First-principles data

Task: estimate the DFT-r2SCAN result for C3 Nb1 Si1 W1 (P3m1).
Answer: volume per atom 12.4 Å^3/atom

Q: What does r²SCAN+rVV10 give for InTa2Te4 (Imm2)?
A: The volume per atom is 29.4 Å^3/atom.

Task: estimate the DFT-HSE06 result for Al2 Fe1 Hg2 Mn3 (Fmmm) (remark: doubtful).
Answer: volume per atom 16.7 Å^3/atom

Task: estimate the DFT-r2SCAN result for Ir4 Ti5 W1 (P4/mmm).
Answer: volume per atom 15.1 Å^3/atom